| Crystal | Space group | Theory | Result |
|---|---|---|---|
| BaGa2Si2 | Pnma | r2SCAN | imaginary part of the interband dielectric function at 0.5 eV 19; imaginary part of the interband dielectric function at 0.75 eV 11; imaginary part of the interband dielectric function at 1 eV 9.2; imaginary part of the interband dielectric function at 1.25 eV 11; imaginary part of the interband dielectric function at 1.5 eV 12; imaginary part of the interband dielectric function at 2 eV 22 |
| thorium protactinium oxide ThPa<sub>2</sub>O<sub>6</sub> | No. 164 | r2SCAN | imaginary part of the interband dielectric function at 3 eV 0.31; imaginary part of the interband dielectric function at 5 eV 1.3 |
| yttrium scandium gallium oxide Y<sub>2</sub>Sc<sub>2</sub>Ga<sub>2</sub>O | No. 139 | r2SCAN | imaginary part of the interband dielectric function at 0.5 eV 18; imaginary part of the interband dielectric function at 0.75 eV 26; imaginary part of the interband dielectric function at 1 eV 37; imaginary part of the interband dielectric function at 1.25 eV 38; imaginary part of the interband dielectric function at 1.5 eV 28; imaginary part of the interband dielectric function at 2 eV 15 |
| gold aluminum phosphide Au<sub>4</sub>AlP<sub>10</sub> | No. 160 | r2SCAN | imaginary part of the interband dielectric function at 0.5 eV 11; imaginary part of the interband dielectric function at 0.75 eV 7.7; imaginary part of the interband dielectric function at 1 eV 5.5; imaginary part of the interband dielectric function at 1.25 eV 3.1; imaginary part of the interband dielectric function at 1.5 eV 4.1; imaginary part of the interband dielectric function at 2 eV 6.5 |
| intermetallic SrCaCu<sub>2</sub>Ga<sub>2</sub> | No. 164 | r2SCAN | imaginary part of the interband dielectric function at 3 eV 3.8; imaginary part of the interband dielectric function at 5 eV 4.3 |
| intermetallic TiRhPtZn | No. 216 | r2SCAN | imaginary part of the interband dielectric function at 3 eV 23; imaginary part of the interband dielectric function at 5 eV 9.3 |
| intermetallic RhPtSn<sub>2</sub> | No. 26 | r2SCAN | imaginary part of the interband dielectric function at 3 eV 14; imaginary part of the interband dielectric function at 5 eV 9.9 |
| barium gold gallium silicide BaAuGa<sub>2</sub>Si | No. 44 | r2SCAN | imaginary part of the interband dielectric function at 0.5 eV 73; imaginary part of the interband dielectric function at 0.75 eV 39; imaginary part of the interband dielectric function at 1 eV 16; imaginary part of the interband dielectric function at 1.25 eV 15; imaginary part of the interband dielectric function at 1.5 eV 20; imaginary part of the interband dielectric function at 2 eV 24 |
| zirconium lead oxide Zr<sub>3</sub>PbO | No. 63 | r2SCAN | imaginary part of the interband dielectric function at 0.5 eV 59; imaginary part of the interband dielectric function at 0.75 eV 41; imaginary part of the interband dielectric function at 1 eV 31; imaginary part of the interband dielectric function at 1.25 eV 28; imaginary part of the interband dielectric function at 1.5 eV 23; imaginary part of the interband dielectric function at 2 eV 19 |
| Y<sub>6</sub>ZnTe<sub>3</sub>S<sub>2</sub> | No. 12 | r²SCAN+rVV10 | imaginary part of the interband dielectric function at 0.5 eV 24; imaginary part of the interband dielectric function at 0.75 eV 18; imaginary part of the interband dielectric function at 1 eV 18; imaginary part of the interband dielectric function at 1.25 eV 15; imaginary part of the interband dielectric function at 1.5 eV 12; imaginary part of the interband dielectric function at 2 eV 7.4 |
| Sr5MgZn4 | P4/mmm | r2SCAN | imaginary part of the interband dielectric function at 0.5 eV 71; imaginary part of the interband dielectric function at 0.75 eV 37; imaginary part of the interband dielectric function at 1 eV 17; imaginary part of the interband dielectric function at 1.25 eV 10; imaginary part of the interband dielectric function at 1.5 eV 10; imaginary part of the interband dielectric function at 2 eV 11 |
| MoCrFe4 | F-43m | r2SCAN | imaginary part of the interband dielectric function at 0.5 eV 59; imaginary part of the interband dielectric function at 0.75 eV 40; imaginary part of the interband dielectric function at 1 eV 46; imaginary part of the interband dielectric function at 1.25 eV 45; imaginary part of the interband dielectric function at 1.5 eV 46; imaginary part of the interband dielectric function at 2 eV 39 |
| Zr3TaS8 | R-3m | r²SCAN+rVV10 | imaginary part of the interband dielectric function at 3 eV 6.8; imaginary part of the interband dielectric function at 5 eV 5.7 |
| intermetallic Sc<sub>2</sub>TiZn<sub>6</sub> | No. 191 | r2SCAN | imaginary part of the interband dielectric function at 0.5 eV 24; imaginary part of the interband dielectric function at 0.75 eV 21; imaginary part of the interband dielectric function at 1 eV 31; imaginary part of the interband dielectric function at 1.25 eV 30; imaginary part of the interband dielectric function at 1.5 eV 24; imaginary part of the interband dielectric function at 2 eV 14 |
| CaSc4Ir5 | P4/mmm | r2SCAN | imaginary part of the interband dielectric function at 0.5 eV 98; imaginary part of the interband dielectric function at 0.75 eV 80; imaginary part of the interband dielectric function at 1 eV 47; imaginary part of the interband dielectric function at 1.25 eV 29; imaginary part of the interband dielectric function at 1.5 eV 19; imaginary part of the interband dielectric function at 2 eV 9.3 |
| K2Zn2BiAs | P-6m2 | r²SCAN+rVV10 | imaginary part of the interband dielectric function at 3 eV 11; imaginary part of the interband dielectric function at 5 eV 4.5 |
| intermetallic Tb<sub>2</sub>Cu<sub>2</sub>In | No. 127 | r2SCAN | imaginary part of the interband dielectric function at 3 eV 12; imaginary part of the interband dielectric function at 5 eV 6.0 |
| intermetallic Ba<sub>2</sub>ZnSn<sub>3</sub> | No. 25 | r2SCAN | imaginary part of the interband dielectric function at 0.5 eV 32; imaginary part of the interband dielectric function at 0.75 eV 16; imaginary part of the interband dielectric function at 1 eV 16; imaginary part of the interband dielectric function at 1.25 eV 13; imaginary part of the interband dielectric function at 1.5 eV 15; imaginary part of the interband dielectric function at 2 eV 19 |
| intermetallic Sc<sub>2</sub>AuZn | No. 59 | r2SCAN | imaginary part of the interband dielectric function at 3 eV 12; imaginary part of the interband dielectric function at 5 eV 7.3 |
| Cu6Al | R-3 | r2SCAN | imaginary part of the interband dielectric function at 3 eV 5.8; imaginary part of the interband dielectric function at 5 eV 7.3 |
| intermetallic ZrRuPtZn | No. 216 | r2SCAN | imaginary part of the interband dielectric function at 0.5 eV 63; imaginary part of the interband dielectric function at 0.75 eV 53; imaginary part of the interband dielectric function at 1 eV 45; imaginary part of the interband dielectric function at 1.25 eV 41; imaginary part of the interband dielectric function at 1.5 eV 32; imaginary part of the interband dielectric function at 2 eV 15 |
| intermetallic Sc<sub>3</sub>Au<sub>2</sub>Zn<sub>7</sub> | No. 166 | r2SCAN | imaginary part of the interband dielectric function at 0.5 eV 102; imaginary part of the interband dielectric function at 0.75 eV 61; imaginary part of the interband dielectric function at 1 eV 34; imaginary part of the interband dielectric function at 1.25 eV 20; imaginary part of the interband dielectric function at 1.5 eV 13; imaginary part of the interband dielectric function at 2 eV 8.8 |
| CsCl-type ScIr | - | r2SCAN | imaginary part of the interband dielectric function at 3 eV 6.2; imaginary part of the interband dielectric function at 5 eV 21 |
| Ba2Pd6SiB | R-3m | r2SCAN | imaginary part of the interband dielectric function at 3 eV 10; imaginary part of the interband dielectric function at 5 eV 5.9 |